Simulation summary

Zr3TiSi4 [Pm] by SevenNet-0 (machine-learned potential) => volume of the conventional unit cell 137.1 Å³, number of formula units Z 1
ScZr2Ga6 [P6/mmm] by PET-OMat-S (machine-learned potential) (remark: doubtful: it relaxed to a cell whose proportions differ from the given one's by over 8%) => unit-cell volume 161.3 Å³, number of atoms in the cell 9, volume per atom 17.93 Å³